Calculations on Al5TaTi2 (P4/mmm) with DFT (PBEsol) yield a bulk modulus of 124 GPa.